With hybrid DFT (HSE06), we obtain for tetragonal Mg4CuO5 in I4/m, No. 87 (remark: other calculations of this phase find no net moment) a magnetic moment of 1.0 μB per formula unit. Calculations on monoclinic Ca3RuO6 in P21/c, No. 14 with r2SCAN+U (remark: the magnetic order is undecided) yield a magnetic moment of 2.0 μB per formula unit. With DFT (r2SCAN), we obtain for tetragonal ScTi2Al5 in I4/mmm, No. 139 a magnetic moment of 0.00 μB per formula unit. Calculations on monoclinic tungsten dioxide in P21/c, No. 14 with DFT (PBE) yield a magnetic moment of 0.00 μB per formula unit. Calculations on tetragonal La4Ge2N in I4/mmm, No. 139 with DFT (r2SCAN) yield a magnetic moment of 0.00 μB per formula unit. With DFT (r2SCAN), we obtain for Sr2Ca6Ni in Fm-3m a magnetic moment of 1.2 μB per formula unit. With DFT (PBE), we obtain for tetragonal U2As3 in P4/nmm, No. 129 a magnetic moment of 0.00 μB per formula unit. With hybrid DFT (HSE06), we obtain for ThGeO4 in I41/a a magnetic moment of 0.00 μB per formula unit. With hybrid DFT (HSE06), we obtain for MgTa2O6 in Pnma a magnetic moment of 0.00 μB per formula unit. Calculations on monoclinic Cu16Cd7SnSi8Se24S8 in Cm, No. 8 with HSEsol yield a magnetic moment of 0.00 μB per formula unit. With r2SCANh, we obtain for monoclinic Gd2Si2O7 (gadolinium pyrosilicate) in C2/m, No. 12 a magnetic moment of 0.00 μB per formula unit. Calculations on tetragonal Hf5Ni12 in I-4m2, No. 119 with DFT (r2SCAN) yield a magnetic moment of 0.00 μB per formula unit. With hybrid DFT (HSE06), we obtain for monoclinic InTa3O9 in C2, No. 5 a magnetic moment of 0.00 μB per formula unit. With r2SCAN+D4, we obtain for orthorhombic HfNI (hafnium nitride iodide) in Cmcm, No. 63 a magnetic moment of 0.00 μB per formula unit. Calculations on orthorhombic MnAu5 in Cmmm, No. 65 with hybrid DFT (HSE06) (remark: other calculations of this phase find no net moment) yield a magnetic moment of 4.74 μB per formula unit. Calculations on tetragonal GdYBiO2 in I4mm, No. 107 with DFT (r2SCAN) yield a magnetic moment of 0.00 μB per formula unit. Calculations on monoclinic K4Ac3CdO8 in C2/m, No. 12 with DFT (r2SCAN) yield a magnetic moment of 1.00 μB per formula unit. Calculations on monoclinic MnIrO4 in P21, No. 4 with rVV10 (remark: another spin order may be lower) yield a magnetic moment of 2.14 μB per formula unit. With DFT (r2SCAN), we obtain for tetragonal NiPtCu in I4mm, No. 107 a magnetic moment of 0.95 μB per formula unit. Calculations on tetragonal Ta3Os in P4/nmm, No. 129 with DFT (r2SCAN) yield a magnetic moment of 0.00 μB per formula unit. Calculations on monoclinic FeGaAl11 in Cm, No. 8 with DFT (PBE) yield a magnetic moment of 0.00 μB per formula unit. Calculations on tetragonal AgHg2AlS4 in I-42m, No. 121 with r2SCAN+rVV10 yield a magnetic moment of 0.00 μB per formula unit. With hybrid DFT (HSE06), we obtain for orthorhombic BaPbZr2O6 in Amm2, No. 38 a magnetic moment of 0.00 μB per formula unit. Calculations on tetragonal GaSn2Bi in I-42d, No. 122 with DFT (PBEsol) yield a magnetic moment of 0.00 μB per formula unit.